Task: estimate the DFT (r2SCAN) result for Ti2Pd4Cu3 (C2/m, monoclinic).
Answer: field gradient Vzz (Ti) 1.81 ×10²¹ V/m², field gradient's asymmetry (Ti) 0.41, quadrupole coupling size (Ti) 10.8 MHz and highest NQR line (Ti) 2.28 MHz

Q: What does DFT (r2SCAN) give for RbCoNpN3 (P-1)?
A: The field gradient Vzz (Rb) is -7.23 ×10²¹ V/m², the field gradient's asymmetry (Rb) is 0.66, the quadrupole coupling size (Rb) is 23.3 MHz, the highest NQR line (Rb) is 12.5 MHz, the field gradient Vzz (Co) is 3.28 ×10²¹ V/m² and the field gradient's asymmetry (Co) is 0.79.

Q: What does DFT (r2SCAN) give for FeCo2Ni (I-4m2, tetragonal)?
A: The field gradient Vzz (Fe) is 0.40 ×10²¹ V/m², the field gradient's asymmetry (Fe) is 0.00, the field gradient Vzz (Ni) is -0.19 ×10²¹ V/m², the field gradient's asymmetry (Ni) is 0.00, the quadrupole coupling size (Ni) is 0.747 MHz and the highest NQR line (Ni) is 0.373 MHz.

Q: What does r2SCAN+rVV10 give for UO2Br2·3H2O (P21/c)?
A: The field gradient Vzz (U) is 91.0 ×10²¹ V/m² and the field gradient's asymmetry (U) is 0.16.

Q: What does r2SCAN+U give for BiMgNi2O6 (R3, rhombohedral)?
A: The field gradient Vzz (Bi) is 10.3 ×10²¹ V/m², the field gradient's asymmetry (Bi) is 0.00, the quadrupole coupling size (Bi) is 105 MHz, the highest NQR line (Bi) is 17.5 MHz, the field gradient Vzz (Mg) is 0.76 ×10²¹ V/m² and the field gradient's asymmetry (Mg) is 0.00.

Task: estimate the r2SCAN+rVV10 result for C10H13NOS (P-1, triclinic).
Answer: field gradient Vzz (O) 16.0 ×10²¹ V/m², field gradient's asymmetry (O) 0.37, quadrupole coupling size (O) 9.87 MHz, highest NQR line (O) 2.89 MHz, field gradient Vzz (N) -7.11 ×10²¹ V/m² and field gradient's asymmetry (N) 0.48

Q: What does DFT (r2SCAN) give for Hf2Ni3Rh3 (Pmmm, orthorhombic)?
A: The field gradient Vzz (Hf) is 2.08 ×10²¹ V/m², the field gradient's asymmetry (Hf) is 0.47, the quadrupole coupling size (Hf) is 170 MHz and the highest NQR line (Hf) is 35.5 MHz.

Q: What does DFT (r2SCAN) give for LaIr4Si2 (P42/mnm, tetragonal)?
A: The field gradient Vzz (La) is -8.16 ×10²¹ V/m², the field gradient's asymmetry (La) is 0.44, the quadrupole coupling size (La) is 40.6 MHz, the highest NQR line (La) is 8.53 MHz and the field gradient Vzz (Si) is 1.93 ×10²¹ V/m².